At the LDA level, GaAl2BAs4 (Pm) shows a unit cell volume (Z = 1) of 159.0 Å³ and a volume per atom of 19.88 Å³.

At the PBE level, wurtzite indium arsenide (No. 186) shows a unit cell volume of 118.5 Å³, a number of atoms in the cell of 4 and a volume per atom of 29.63 Å³.